Computed values

## Ca₂Y₄Zn₃ (space group I4/mmm, no. 139)
DFT-r2SCAN results
magnetic moment: 0.00 μB/formula unit

## NaLi₃O₂ (space group P4/nmm, no. 129)
DFT-r2SCAN results
magnetic moment per formula unit: 0.00 μB

## WRu₄Ga₃ (space group R3̄m, no. 166)
DFT-r2SCAN results
magnetic moment per formula unit: 0.00 μB

## KRu₂As₂ (space group I4/mmm, no. 139)
r2SCAN+rVV10 results
magnetic moment: 0.00 μB/formula unit

## CoPdCu (space group P-3m1)
LDA (VWN) results
remark: another spin order may be lower
magnetic moment: 1.84 μB/formula unit

## K₈Na₆Cu₃₀Au₁₅ (space group P4/mmm, no. 123)
DFT-r2SCAN results
total spin moment: 0.00 μB per formula unit

## cubic strontium titanate
r2SCANh results
total magnetic moment per formula unit: 0.00 μB

## CrCl2 (space group Cmc21)
rVV10 results
remark: not the ground state
net moment per formula unit: 4.00 μB